Calculated properties

formula  symmetry  method  unsigned quadrupole coupling constant (QCC) of La [MHz]  highest La NQR frequency [MHz]
trigonal BaLa2Te3  #164  r²SCAN+rVV10  1.90  0.407